{"formula": "CuOs2F12", "sg": "P-1", "xc": "r2SCAN+rVV10", "magnitude of the Cu spin magnetic moment with spin-orbit coupling [μ_B]": 0.74, "magnitude of the Os spin magnetic moment with spin-orbit coupling [μ_B]": 1.25}
{"formula": "LaAsSe", "sg": "I4/mmm", "xc": "r2SCAN+rVV10", "interband part of Im ε(ω) at a photon energy of 0.5 eV": 2.6, "interband part of Im ε(ω) at a photon energy of 0.75 eV": 12, "interband part of Im ε(ω) at a photon energy of 1 eV": 7.3, "interband part of Im ε(ω) at a photon energy of 1.25 eV": 5.1, "interband part of Im ε(ω) at a photon energy of 1.5 eV": 4.1, "interband part of Im ε(ω) at a photon energy of 2 eV": 3.2}
{"formula": "SrCaNF", "sg": "R3m", "case": "Li on the Ca site", "xc": "r2SCAN with HSE06 band edges", "remark": "further charges may be stable", "(0/−1) acceptor level above the valence band [eV]": 0.78, "(0/−1) acceptor level below the conduction band [eV]": 2.07}
{"formula": "BiCu₁₆In₈Al₇Se₁₆S₁₆", "sg": "P1", "xc": "r2SCANh", "theoretical energy band gap [eV]": 1.59}
{"formula": "LuCu3P2", "sg": "P-3m1", "xc": "DFT (r2SCAN)", "volume per atom [Å³/atom]": 14.4}
{"formula": "Ga₂AlVO₆", "sg": "C2/c", "case": "evaluated at temperature T = 300 K", "xc": "r2SCAN+U", "median heat-carrier MFP [nm]": 160, "median group velocity of heat-carrying phonons [km s⁻¹]": 4.0, "median lifetime of the phonons responsible for heat conduction [ps]": 34}
{"formula": "Sc₅Cu₂Sb", "sg": "I4/mcm", "xc": "DFT (r2SCAN)", "Sc 3d PDOS per atom integrated over occupied states": 1.9, "centre of gravity of the occupied Sc 3d states with respect to the Fermi energy [eV]": -1.41, "Cu 3d PDOS per atom integrated over occupied states": 9.6, "centre of gravity of the occupied Cu 3d states with respect to the Fermi energy [eV]": -3.38, "Sb 5s PDOS per atom integrated over occupied states": 1.6, "centre of gravity of the occupied Sb 5s states with respect to the Fermi energy [eV]": -10.10}
{"formula": "C₁₀H₂₂N₂O₄Zn", "sg": "C2/c", "xc": "r2SCAN+rVV10", "hull distance [meV/atom]": 107, "cohesive energy (E_coh) [eV atom⁻¹]": 4.26, "ρ_calc [g/cc]": 1.58}
{"formula": "Ca(BF₄)F", "sg": "C2/c", "xc": "DFT (r2SCAN)", "electron effective mass along a direction 4° from [101̄] [m_0]": 0.64, "electron mass parallel to the b-axis [m_0]": 0.65, "electron effective mass along a direction 3° from [101] [m_0]": 0.72}
{"formula": "CaY3", "sg": "P-6m2", "xc": "DFT (r2SCAN)", "spectral width of the indefinite-permittivity range [eV]": 0.00, "average interband contribution to Im(ε) in the 800–2500 nm range": 29}
{"formula": "RbVBP₂O₈(OH)", "sg": "P2₁/c", "xc": "r2SCAN+U", "principal EFG component Vzz at the Rb site [×10²¹ V/m²]": -2.92, "Rb quadrupolar asymmetry parameter ηQ": 0.66, "magnitude of the Rb quadrupole coupling constant [MHz]": 9.43, "max. NQR freq. (Rb) [MHz]": 5.04, "principal EFG component Vzz at the V site [×10²¹ V/m²]": -7.83, "V quadrupolar asymmetry parameter ηQ": 0.23}
{"formula": "cubic Y₃Al₅O₁₂(110) grown on cubic ZnSe₂(110)", "xc": "r2SCAN+rVV10", "closest atomic contact across the interface [Å]": 1.80}
{"formula": "Na8CdPdSc4O12", "sg": "P-1", "xc": "r2SCAN+rVV10", "theoretical energy band gap [eV]": 2.40}
{"formula": "W₄Mo₃Cr", "sg": "P4/mmm", "xc": "DFT (r2SCAN)", "theoretical energy band gap [eV]": 0.00}
{"formula": "KAu₂AsS₄", "sg": "I222", "xc": "r2SCAN+rVV10 shifted to the HSE06 gap", "theoretical onset–gap separation (E_onset − E_gap) [eV]": 0.68, "direct absorption onset at α = 10 μm⁻¹ [eV]": 2.81, "α at 589 nm (direct transitions only) [per μm]": 0.48, "ideal solar cell efficiency for a 0.5 μm thick absorber with direct absorption only [%]": 15.2}
{"formula": "NiAl(110) on NaCl(001) (rock salt structure)", "xc": "r2SCAN+rVV10", "remark": "this method failed a lab check: a work of adhesion's change between two substrates", "work of separation W_sep [J/m^2]": 0.27, "work of adhesion Wad (at most 2γ_metal) [J/m^2]": 0.27, "wetting angle [deg]": 150}
{"formula": "Y₃TaO₇", "sg": "P1̄", "case": "Cl on the O site (site 1 of 7), 1 out of 28", "xc": "DFT (r2SCAN)", "total spin magnetic moment of the cell [μ_B]": 1, "maximum spin magnetic moment on a single atom [μ_B]": 0.360}
{"formula": "YScSi₂O₄N₂", "sg": "Pbca", "xc": "DFT (r2SCAN)", "volume per atom [Å³/atom]": 11.3}
{"formula": "ZnP₂S₆", "sg": "C2/c", "case": "evaluated at temperature T = 300 K", "xc": "DFT (r2SCAN)", "lattice thermal conductivity κL in the a direction [W/(m·K)]": 2.8, "LTC along the b-axis [W/(m·K)]": 2.3, "κL,c [W/(m·K)]": 2.9}
{"formula": "Cs2Cu3F8", "sg": "C2/m", "xc": "hybrid DFT (HSE06)", "theoretical energy band gap [eV]": 4.49}
{"formula": "delta′-niobium nitride", "xc": "DFT (LDA)", "minimum optical phonon frequency ω_min at the Γ point (imaginary modes negative) [cm^-1]": 184.6}
{"formula": "GaAl₄P₅", "sg": "Imm2", "xc": "DFT (r2SCAN)", "volume per atom [Å³/atom]": 20.5}
{"formula": "Hf₂FeGe₂", "sg": "C2/m", "xc": "DFT (r2SCAN)", "net magnetic moment μ [Bohr magnetons per atom]": 0.00}
{"formula": "C15H15NO4S", "sg": "P-1", "xc": "r2SCAN+rVV10", "nearest-neighbour bond length d(H–N) [Å]": 1.01, "nearest-neighbour bond length d(C–H) [Å]": 1.08, "nearest-neighbour bond length d(C–O) [Å]": 1.23, "nearest-neighbour bond length d(C–N) [Å]": 1.37, "nearest-neighbour C–C distance [Å]": 1.38, "nearest-neighbour bond length d(O–S) [Å]": 1.43}